Calculated properties

Mn4C5 in I4/m, tetragonal by MACE-MPA-0 (machine-learned potential) => lowest optical phonon at the zone centre (negative if imaginary) -47.86 cm⁻¹
Li6LaPd2 in P4/mmm, tetragonal by r2SCAN meta-GGA => width of hyperbolic range 0.00 eV, mean interband ε2 from 800 to 2500 nm 31
Mg2Si2AsP3 in C2, monoclinic by r2SCAN meta-GGA => highest phonon frequency 507 cm-1, highest longitudinal phonon frequency at gamma 507 cm-1, mean phonon frequency 279 cm-1, Debye temperature of the mean phonon frequency 535 K, widest phonon gap 25 cm-1, zero point energy 51.9 meV/atom
ScMg4Pt15 in P4/mmm, tetragonal by r2SCAN meta-GGA (remark: metallic, and in good metals electrons carry most of the heat) => bulk over shear modulus 2.32, longitudinal sound speed 4.43 km/s, transverse sound speed 2.32 km/s, mean sound speed 2.59 km/s, Debye temperature 311 K, minimum lattice thermal conductivity 0.82 W/(m K)
Bi2Sc2O in P4/mmm, tetragonal, 8 GPa by DFT (PBEsol) => density of states within about 0.2 eV of the Fermi level 0.784 states/eV per atom
Rb3LaU2Se6 in C2/m, monoclinic by r2SCAN+rVV10 => volume 32.6 Å³ per atom
Tl contact to GaAs(001) by r2SCAN with HSE06 band edges (remark: this method failed a lab check: a barrier's change between two contacts on one III–V crystal; this method failed a lab check: a barrier's change between two nitrides or other such compounds on Si or Ge) => electron barrier 0.82 eV, hole barrier 0.40 eV
SnMo6Se8 in R-3, rhombohedral by r2SCAN meta-GGA => unscreened plasma energy of free electrons 1.27 eV, least unscreened plasma energy over polarisations 1.14 eV, lowest plasmon 22.30 eV, sunlight absorbed by an opaque piece 58 %, daylight through a 10 nm film 31 %, width of hyperbolic range 0.00 eV
Sr2La14Cu5Zn3O32 in Pm, monoclinic by r2SCAN meta-GGA => energy of formation -2.83 eV per atom
In6Si2O7 in P-3, trigonal by r2SCAN meta-GGA => energy of formation -1.74 eV per atom
Fr2AuAsCl6 in Fm-3m, cubic by r2SCAN+rVV10 => distance to the next valence band 0.78 eV
Ca3Pt7Au2 in R-3m, rhombohedral by r2SCAN meta-GGA => states at the Fermi level per eV per atom of its element (Ca 3d) 0.17, states at the Fermi level per eV per atom of its element (Pt 5d) 0.71, states at the Fermi level per eV per atom of its element (Au 5d) 0.15